triclinic ZnIn$_{2}$Se$_{3}$S in P1 was studied in r2SCAN+rVV10, where its mean net atomic charge of Zn from Bader analysis equals 0.84 e, its mean net atomic charge of In from Bader analysis equals 1.17 e, its mean net atomic charge of Se from Bader analysis equals -0.76 e and its mean net atomic charge of S from Bader analysis equals -0.91 e.

Within r2SCAN, orthorhombic MgAgAu$_{2}$ in Pmmn is found to have a mean net atomic charge of Mg from Bader analysis of 1.64 e, a mean net atomic charge of Ag from Bader analysis of -0.10 e and a mean net atomic charge of Au from Bader analysis of -0.77 e.

cubic Ca$_{3}$Cu$_{4}$Al$_{4}$ in I$\bar{4}$3m was studied in r2SCAN, where its mean net atomic charge of Ca from Bader analysis equals 1.38 e, its mean net atomic charge of Cu from Bader analysis equals -2.05 e and its mean net atomic charge of Al from Bader analysis equals 1.02 e.

Within r2SCAN+rVV10, tetragonal CsLiBr$_{2}$ in P4/nmm is found to have a mean net atomic charge of Cs from Bader analysis of 0.84 e, a mean net atomic charge of Li from Bader analysis of 0.90 e and a mean net atomic charge of Br from Bader analysis of -0.87 e.

triclinic MgIn$_{4}$Bi$_{3}$ in P$\bar{1}$ was studied in r2SCAN+rVV10, where its mean net atomic charge of Mg from Bader analysis equals 1.47 e, its mean net atomic charge of In from Bader analysis equals 0.06 e and its mean net atomic charge of Bi from Bader analysis equals -0.57 e.

Within r2SCAN, α-Al$_{2}$S$_{3}$ in P6$_{1}$ is found to have a mean net atomic charge of Al from Bader analysis of 2.35 e and a mean net atomic charge of S from Bader analysis of -1.57 e.

orthorhombic La$_{4}$NiRh$_{2}$ in Fdd2 was studied in r2SCAN, where its mean net atomic charge of La from Bader analysis equals 1.17 e, its mean net atomic charge of Ni from Bader analysis equals -1.24 e and its mean net atomic charge of Rh from Bader analysis equals -1.72 e.

Within r2SCAN+rVV10, orthorhombic MgCdSe$_{2}$ in Pmc2$_{1}$ is found to have a mean net atomic charge of Mg from Bader analysis of 1.65 e, a mean net atomic charge of Cd from Bader analysis of 0.82 e and a mean net atomic charge of Se from Bader analysis of -1.24 e.